DFT results

Task: estimate the PET-OMAD-S (machine-learned potential) result for Pb3S2Se (I4/mmm).
Answer: volume of the conventional unit cell (12 atoms) 319.7 Å³ and volume per atom 26.64 Å³

Q: What does r2SCAN give for BaIrTe3 (C2/c)?
A: The volume of the conventional unit cell (40 atoms) is 1366 Å³.

Task: estimate the SevenNet-l3i5 (machine-learned potential) result for NbRu (P4/mmm).
Answer: volume of the conventional unit cell (Z = 1) 32.33 Å³ and volume per atom 16.16 Å³

Q: What does r2SCAN give for Sc2P (P4/nmm)?
A: The volume of the conventional unit cell (6 atoms) is 111.4 Å³.

Task: estimate the r2SCAN+rVV10 result for Ba4LaO5 (I4).
Answer: volume of the conventional unit cell (20 atoms) 400.0 Å³

Task: estimate the OFR2 result for CuRuRhTa (F-43m, cubic).
Answer: volume of the conventional unit cell 225.0 Å³ and number of formula units Z 4

Task: estimate the PBE result for GeSi5 (Imm2, orthorhombic).
Answer: volume of the conventional unit cell (12 atoms) 251.1 Å³

Task: estimate the r2SCAN+U+rVV10 result for V2CsI8 (P-1, triclinic).
Answer: volume of the conventional unit cell (Z = 1) 463.6 Å³